Simulation summary

HfZrSrBaO₆ [F4̄3m, no. 216] was studied in MACE-MPA-0 (machine-learned potential), where its unit cell volume equals 592.6 Å³ and its number of formula units Z equals 4.
Within GGA-PBE, Os₂Cr₄B [Fd3̄m, no. 227] is found to have a volume of the unit cell (112 atoms) of 1361 Å³.